We ran HSE on Y3BO6 in Pnma, No. 62 and found that its calculated smallest direct band-gap energy Eg,dir is 6.41 eV, its ρ is 4.76 g cm⁻³ and its energy above the lowest-energy combination of other phases is 94 meV per atom. We ran HSE on LiCaAlN2 in Pmc21, No. 26 and found that its calculated smallest direct band-gap energy Eg,dir is 3.69 eV. When Ra3Y2O5Cl2 in I4/mmm is calculated with HSE, the calculated smallest direct band-gap energy Eg,dir is 5.25 eV, the calculated Eg^SOC is 5.19 eV and the calculated SOC-corrected minimum direct gap is 5.21 eV. We ran HSE on CsLiSO4 in Pnma, No. 62 and found that its calculated smallest direct band-gap energy Eg,dir is 7.13 eV and its calculated Eg^SOC is 7.13 eV.